Simulation summary

At the r2SCAN level, Zr$_3$Pt$_4$Si$_4$ (space group Immm, no. 71) shows a cell volume of 357.4 Å³, a number of atoms in the cell of 22 and a volume per atom of 16.25 Å³.
At the rigid-ion Morse (force field) level, SrMg$_2$Zn$_2$O$_5$ (space group C2/m, no. 12) shows a unit cell volume of 224.3 Å³ and a number of atoms in the cell of 20.
According to rigid-ion Morse (force field), BaMgO$_2$ (space group Pnma, no. 62) has a unit-cell volume (16 atoms) of 252.4 Å³.
According to r2SCAN, Nb$_8$InSb (space group P4/m, no. 83) has a volume of the unit cell (10 atoms) of 188.0 Å³.
At the PBE+U level, LiFe$_2$Ni$_3$O$_8$ (space group R3m, no. 160) shows a cell volume (hexagonal axes, Z = 3) of 433.9 Å³.
According to HSE06, LaAgS$_2$O$_8$ (space group P$\bar{3}$m1, no. 164) has a cell volume (12 atoms) of 181.6 Å³.
According to r2SCAN+U, CsNpV$_2$O$_8$ (space group C2/m, no. 12) has a cell volume (24 atoms) of 486.2 Å³ and a volume per atom of 20.26 Å³.
At the PBEsol level, Ru9Pt (space group P-6m2) shows a unit cell volume (Z = 1) of 135.0 Å³.
At the LDA level, AuAsO$_2$ (space group P2$_1$/m, no. 11) shows a unit-cell volume (Z = 2) of 109.5 Å³.
According to SevenNet-l3i5 (machine-learned potential), InGaO3 (space group R-3) has a unit cell volume (hexagonal axes, 30 atoms) of 348.2 Å³.
According to r2SCAN, Sc3ZnN (space group Pm-3m) has a unit cell volume (Z = 1) of 84.40 Å³ and a volume per atom of 16.88 Å³.
According to r2SCAN, Cs$_2$Ca$_2$PSb (space group P4mm, no. 99) has a unit cell volume of 236.1 Å³ and a number of atoms in the cell of 6.
According to PET-OMat-S (machine-learned potential), Ta$_2$Al (space group I4/mmm, no. 139) has a unit cell volume (Z = 2) of 105.2 Å³.
According to PET-OMat-S+D3(BJ) (machine-learned potential), In2NP (space group Pmn21) has a unit cell volume (8 atoms) of 160.5 Å³.
At the AM05 level, Cs$_3$AgMoWO$_8$ (space group P3m1, no. 156) shows a volume of the conventional unit cell of 280.1 Å³, a number of atoms in the cell of 14 and a volume per atom of 20.00 Å³.
At the revPBE level, ScInN$_2$ (space group P3m1, no. 156) shows a unit cell volume of 62.55 Å³ and a number of formula units Z of 1.
At the PBEsol level, Fe$_8$MnNi (space group P3m1, no. 156) shows a volume of the conventional unit cell of 99.20 Å³, a number of atoms in the cell of 10 and a volume per atom of 9.920 Å³.
At the PBEsol level, Ag$_3$Cu$_3$Sn$_2$ (space group Pmm2, no. 25) shows a cell volume (8 atoms) of 129.1 Å³ and a volume per atom of 16.14 Å³.
At the r2SCAN level, L11 PtCu (space group R-3m) shows a cell volume V (hexagonal axes) of 81.66 Å³ and a number of atoms in the cell of 6.
According to LDA, hexagonal close-packed Sn has a unit cell volume (2 atoms) of 51.49 Å³.
According to PBEsol, InZn (space group Pmmn, no. 59) has a unit-cell volume of 81.31 Å³, a number of atoms in the cell of 4 and a volume per atom of 20.33 Å³.
At the vdW-DF-cx level, SrCaRu2O6 (space group P4/mmm) (remark: doubtful) shows a unit cell volume of 119.8 Å³ and a number of formula units Z of 1.
At the MS2 level, Hf$_2$RuPd (space group Fm$\bar{3}$m, no. 225) shows a conventional cell volume of 274.8 Å³ and a number of atoms in the cell of 16.
According to r2SCAN, SrPtGeO$_6$ (space group P$\bar{3}$1c, no. 163) has a unit-cell volume (Z = 2) of 243.7 Å³ and a volume per atom of 13.54 Å³.